[r²SCAN] Al1 Ba1 Mg1 Pt2 (I-4m2): E_hull = 23 meV/atom, cohesive energy Ec = 4.64 eV atom⁻¹, density of states at the Fermi level = 0.43 per eV per atom, Sommerfeld parameter γ from the bare DOS at EF = 5.10 mJ/(mol K²), ρ_calc = 8.84 g/cm^3, DFT+SOC formation energy = -0.869 eV atom⁻¹
[r²SCAN] ZrCu (Pnma): E_hull = 15 meV/atom, cohesive energy Ec = 4.94 eV atom⁻¹, density of states at the Fermi level = 0.60 per eV per atom, Sommerfeld parameter γ from the bare DOS at EF = 2.82 mJ/(mol K²), ρ_calc = 7.39 g/cm^3; vs observed: ZrCu (amorphous): density = 7.3 g/cm³ (melt-spun metallic glass ribbon)
[r²SCAN] SnGe (P63mc): E_hull = 46 meV/atom, cohesive energy Ec = 3.52 eV atom⁻¹, density of states at the Fermi level = 0.01 per eV per atom, Sommerfeld parameter γ from the bare DOS at EF = 0.04 mJ/(mol K²), ρ_calc = 5.53 g/cm^3, DFT+SOC formation energy = 0.047 eV atom⁻¹
[r2SCAN+U] RaGdMn2O5 (P4/mmm): E_hull = 0.0 meV/atom, density of states at the Fermi level = 0.09 per eV per atom, Sommerfeld parameter γ from the bare DOS at EF = 1.80 mJ/(mol K²), ρ_calc = 7.81 g/cm^3, DFT+SOC formation energy = -2.761 eV atom⁻¹
[r²SCAN] Ba1 Ga2 Ni4 (P42/mnm): E_hull = 195 meV/atom, cohesive energy Ec = 3.89 eV atom⁻¹, density of states at the Fermi level = 0.48 per eV per atom, Sommerfeld parameter γ from the bare DOS at EF = 7.98 mJ/(mol K²), ρ_calc = 7.70 g/cm^3
[r²SCAN] Na4 O8 Pd3 Rh1 (C2/m): E_hull = 42 meV/atom, cohesive energy Ec = 3.92 eV atom⁻¹, density of states at the Fermi level = 0.13 per eV per atom, Sommerfeld parameter γ from the bare DOS at EF = 4.8 mJ/(mol K²), ρ_calc = 5.64 g/cm^3
[r2SCAN+rVV10] As1 In1 Y2 (R-3m): E_hull = 106 meV/atom, cohesive energy Ec = 4.72 eV atom⁻¹, density of states at the Fermi level = 0.40 per eV per atom, Sommerfeld parameter γ from the bare DOS at EF = 3.80 mJ/(mol K²), ρ_calc = 5.65 g/cm^3
[r²SCAN] Ag3 Mg2 (I4/mmm): E_hull = 11 meV/atom, cohesive energy Ec = 2.57 eV atom⁻¹, density of states at the Fermi level = 0.27 per eV per atom, Sommerfeld parameter γ from the bare DOS at EF = 3.25 mJ/(mol K²), ρ_calc = 6.94 g/cm^3
[r²SCAN] Rh2 Sc3 Si4 (C2/m): E_hull = 37 meV/atom, cohesive energy Ec = 5.61 eV atom⁻¹, density of states at the Fermi level = 0.52 per eV per atom, Sommerfeld parameter γ from the bare DOS at EF = 10.98 mJ/(mol K²), ρ_calc = 5.09 g/cm^3
[r²SCAN] Mg1 N1 Ni1 Rh2 (P4/mmm): E_hull = 99 meV/atom, cohesive energy Ec = 4.62 eV atom⁻¹, density of states at the Fermi level = 0.61 per eV per atom, Sommerfeld parameter γ from the bare DOS at EF = 7.15 mJ/(mol K²), ρ_calc = 8.15 g/cm^3
[r2SCAN+rVV10] Sc3Te4 (Pbam): E_hull = 0.0 meV/atom, cohesive energy Ec = 4.69 eV atom⁻¹, density of states at the Fermi level = 0.35 per eV per atom, Sommerfeld parameter γ from the bare DOS at EF = 5.74 mJ/(mol K²), ρ_calc = 5.38 g/cm^3, DFT+SOC formation energy = -1.446 eV atom⁻¹
[r²SCAN] C2 P1 S1 Zr4 (P-6m2): E_hull = 29 meV/atom, cohesive energy Ec = 6.93 eV atom⁻¹, density of states at the Fermi level = 0.38 per eV per atom, Sommerfeld parameter γ from the bare DOS at EF = 7.12 mJ/(mol K²), ρ_calc = 5.99 g/cm^3
[r²SCAN] Al1 Ca8 Ga2 (C2/m): E_hull = 7 meV/atom, cohesive energy Ec = 2.65 eV atom⁻¹, density of states at the Fermi level = 0.28 per eV per atom, Sommerfeld parameter γ from the bare DOS at EF = 7.3 mJ/(mol K²), ρ_calc = 2.35 g/cm^3
[r²SCAN] Ag1 Ca3 In2 (Cmmm): E_hull = 15 meV/atom, cohesive energy Ec = 2.80 eV atom⁻¹, density of states at the Fermi level = 0.52 per eV per atom, Sommerfeld parameter γ from the bare DOS at EF = 7.38 mJ/(mol K²), ρ_calc = 4.66 g/cm^3
[r²SCAN] Mg3Ni2Ge (Fd-3m): E_hull = 0.0 meV/atom, cohesive energy Ec = 3.35 eV atom⁻¹, density of states at the Fermi level = 0.49 per eV per atom, Sommerfeld parameter γ from the bare DOS at EF = 6.96 mJ/(mol K²), ρ_calc = 4.74 g/cm^3
[r²SCAN] Cu3 Ir1 Sn4 Sr2 (P-4m2): E_hull = 58 meV/atom, cohesive energy Ec = 3.92 eV atom⁻¹, density of states at the Fermi level = 0.46 per eV per atom, Sommerfeld parameter γ from the bare DOS at EF = 10.8 mJ/(mol K²), ρ_calc = 7.72 g/cm^3, DFT+SOC formation energy = -0.368 eV atom⁻¹
[r²SCAN] Au1 La1 Pt1 (Pmma): E_hull = 23 meV/atom, cohesive energy Ec = 5.36 eV atom⁻¹, density of states at the Fermi level = 0.40 per eV per atom, Sommerfeld parameter γ from the bare DOS at EF = 2.82 mJ/(mol K²), ρ_calc = 12.9 g/cm^3, DFT+SOC formation energy = -0.990 eV atom⁻¹
[r²SCAN] Ba3In2Sn7 (R-3m): E_hull = 132 meV/atom, cohesive energy Ec = 3.22 eV atom⁻¹, density of states at the Fermi level = 0.41 per eV per atom, Sommerfeld parameter γ from the bare DOS at EF = 11.6 mJ/(mol K²), ρ_calc = 6.36 g/cm^3, DFT+SOC formation energy = -0.410 eV atom⁻¹
[r²SCAN] Co7 Se8 (P3121): E_hull = 74 meV/atom, cohesive energy Ec = 3.80 eV atom⁻¹, density of states at the Fermi level = 0.43 per eV per atom, Sommerfeld parameter γ from the bare DOS at EF = 15.2 mJ/(mol K²), ρ_calc = 7.23 g/cm^3
[r²SCAN] Cu5Zn (Cmmm): E_hull = 3 meV/atom, cohesive energy Ec = 3.54 eV atom⁻¹, density of states at the Fermi level = 0.28 per eV per atom, Sommerfeld parameter γ from the bare DOS at EF = 4.02 mJ/(mol K²), ρ_calc = 9.02 g/cm^3
[r²SCAN] Fe5Cu (Cmmm): E_hull = 77 meV/atom, cohesive energy Ec = 4.46 eV atom⁻¹, density of states at the Fermi level = 0.83 per eV per atom, Sommerfeld parameter γ from the bare DOS at EF = 11.70 mJ/(mol K²), ρ_calc = 8.07 g/cm^3
[r²SCAN] Sc3PdS (Cmcm): E_hull = 41 meV/atom, cohesive energy Ec = 5.03 eV atom⁻¹, density of states at the Fermi level = 0.63 per eV per atom, Sommerfeld parameter γ from the bare DOS at EF = 7.45 mJ/(mol K²), ρ_calc = 4.55 g/cm^3
[r²SCAN] Au2 Pr1 Si2 (I4/mmm) (remark: 4f levels left out): E_hull = 0.0 meV/atom, density of states at the Fermi level = 0.24 per eV per atom, Sommerfeld parameter γ from the bare DOS at EF = 2.85 mJ/(mol K²), ρ_calc = 10.22 g/cm^3, DFT+SOC formation energy = -0.657 eV atom⁻¹
[r²SCAN] Nb1 Zn2 Zr3 (Cmmm): E_hull = 58 meV/atom, cohesive energy Ec = 4.56 eV atom⁻¹, density of states at the Fermi level = 0.99 per eV per atom, Sommerfeld parameter γ from the bare DOS at EF = 13.98 mJ/(mol K²), ρ_calc = 7.20 g/cm^3
[r²SCAN] Ba2Zn2Sn (Cmmm): E_hull = 148 meV/atom, cohesive energy Ec = 2.45 eV atom⁻¹, density of states at the Fermi level = 0.49 per eV per atom, Sommerfeld parameter γ from the bare DOS at EF = 5.75 mJ/(mol K²), ρ_calc = 5.58 g/cm^3, DFT+SOC formation energy = -0.393 eV atom⁻¹
[r2SCAN+rVV10] Bi2 Sb1 Sn1 (R-3m): E_hull = 82 meV/atom, cohesive energy Ec = 2.76 eV atom⁻¹, density of states at the Fermi level = 0.55 per eV per atom, Sommerfeld parameter γ from the bare DOS at EF = 5.16 mJ/(mol K²), ρ_calc = 8.76 g/cm^3, DFT+SOC formation energy = 0.093 eV atom⁻¹
[r²SCAN] Ag1 Au2 Ba8 (C2/m): E_hull = 66 meV/atom, cohesive energy Ec = 2.66 eV atom⁻¹, density of states at the Fermi level = 0.98 per eV per atom, Sommerfeld parameter γ from the bare DOS at EF = 25.5 mJ/(mol K²), ρ_calc = 5.42 g/cm^3, DFT+SOC formation energy = -0.303 eV atom⁻¹
[r²SCAN] Ga1 Hf1 Rh1 Sc1 (P4mm): E_hull = 88 meV/atom, cohesive energy Ec = 5.42 eV atom⁻¹, density of states at the Fermi level = 0.49 per eV per atom, Sommerfeld parameter γ from the bare DOS at EF = 4.60 mJ/(mol K²), ρ_calc = 9.26 g/cm^3, DFT+SOC formation energy = -0.752 eV atom⁻¹
[r²SCAN] Ga4 Ir1 Rh1 Y2 (Amm2): E_hull = 24 meV/atom, cohesive energy Ec = 4.86 eV atom⁻¹, density of states at the Fermi level = 0.63 per eV per atom, Sommerfeld parameter γ from the bare DOS at EF = 11.76 mJ/(mol K²), ρ_calc = 8.59 g/cm^3, DFT+SOC formation energy = -0.840 eV atom⁻¹
[r²SCAN] Zr4CoRh (I422): E_hull = 31 meV/atom, cohesive energy Ec = 5.86 eV atom⁻¹, density of states at the Fermi level = 0.90 per eV per atom, Sommerfeld parameter γ from the bare DOS at EF = 12.66 mJ/(mol K²), ρ_calc = 7.56 g/cm^3
[r²SCAN] Ni2Ru2Rh (C2/m): E_hull = 88 meV/atom, cohesive energy Ec = 5.39 eV atom⁻¹, density of states at the Fermi level = 1.06 per eV per atom, Sommerfeld parameter γ from the bare DOS at EF = 12.45 mJ/(mol K²), ρ_calc = 11.34 g/cm^3
[r²SCAN] Pu2CuSi2 (C2/m): E_hull = 8 meV/atom, cohesive energy Ec = 4.51 eV atom⁻¹, density of states at the Fermi level = 0.69 per eV per atom, Sommerfeld parameter γ from the bare DOS at EF = 8.10 mJ/(mol K²), ρ_calc = 10.3 g/cm^3, DFT+SOC formation energy = -0.567 eV atom⁻¹